ordered Si0.5Ge0.5 (space group Pmc21, no. 26) was studied in GGA-PBE, where its volume of the unit cell equals 265.1 Å³, its number of atoms in the cell equals 12 and its volume per atom equals 22.09 Å³.

Ag9InSbBi (space group P3m1, no. 156) was studied in PET-OMAD-S (machine-learned potential), where its volume of the conventional unit cell (Z = 1) equals 224.3 Å³.

HCrSe2 (space group Cmcm, no. 63) was studied in LDA, where its cell volume (16 atoms) equals 282.6 Å³ and its volume per atom equals 17.66 Å³.

Within r²SCAN, aluminium vanadate (space group P-1, no. 2) is found to have a unit-cell volume (36 atoms) of 424.4 Å³.

Within GGA-PBE, Ba2ZrSnO6 (space group P4/mmm, no. 123) is found to have a volume of the unit cell (Z = 1) of 151.7 Å³ and a volume per atom of 15.17 Å³.

Within TPSS, fcc Ir (space group Fm-3m) is found to have a unit cell volume of 57.31 Å³ and a number of atoms in the cell of 4.

Within LDA, PbTiCSn (space group Pmm2, no. 25) is found to have a cell volume V (Z = 1) of 83.75 Å³.

Within GFN1-xTB (tight binding), germanium carbide (space group P-6m2, no. 187) is found to have a unit-cell volume of 22.67 Å³ and a number of atoms in the cell of 2.

Within MACE-MPA-0 (machine-learned potential), Hg7Sn (space group Fm-3m, no. 225) is found to have a unit-cell volume of 874.7 Å³, a number of formula units Z of 4 and a volume per atom of 27.34 Å³.

Within r2SCAN+rVV10, W3Te2Se2S2 (space group P3m1, no. 156) is found to have a cell volume (Z = 1) of 197.2 Å³ and a volume per atom of 21.91 Å³.

Within HSE06+D3, NbV3O10 (space group Pm, no. 6) is found to have a volume of the unit cell of 167.8 Å³ and a number of formula units Z of 1.

Within GGA-PBEsol, Zr3Rh2PdAl3 (space group P-62m, no. 189) is found to have a cell volume (9 atoms) of 153.1 Å³ and a volume per atom of 17.01 Å³.

W4MoAl (space group P4/mmm) was studied in GGA-PBEsol, where its unit cell volume (Z = 1) equals 92.70 Å³.

HfPo (space group P63/mmc, no. 194) was studied in r²SCAN, where its cell volume equals 103.2 Å³ and its number of atoms in the cell equals 4.

ZrVB2 (space group P4/mmm) was studied in GGA-PBE, where its volume of the unit cell equals 49.35 Å³, its number of formula units Z equals 1 and its volume per atom equals 12.34 Å³.

Within BLYP, γ'-molybdenum monocarbide (space group P63/mmc, no. 194) is found to have a cell volume (8 atoms) of 87.52 Å³ and a volume per atom of 10.94 Å³.